First-principles data

With r2SCAN+rVV10, we obtain for Cs6Ho21S34Cl (space group C2/m) a G-modulus of 28.7 GPa, an elastic modulus (E) of 72.2 GPa, a Poisson's ratio (μ) of 0.26, a mass density of 5.36 g cm⁻³, a bulk modulus (K) of 49.5 GPa and a universal elastic anisotropy index of 0.17.